V2Te2O7F2 (space group P-1) by r2SCAN+U+rVV10 -> O rms displacement from equilibrium along a, ⟨u_a²⟩^(1/2), at 298 K 0.111 Å, root mean square displacement (RMSD) of O along the crystallographic b axis at 298 K 0.148 Å, O c-axis RMS displacement at 298 K 0.107 Å, F rms displacement from equilibrium along a, ⟨u_a²⟩^(1/2), at 298 K 0.099 Å, root mean square displacement (RMSD) of F along the crystallographic b axis at 298 K 0.114 Å, F c-axis RMS displacement at 298 K 0.119 Å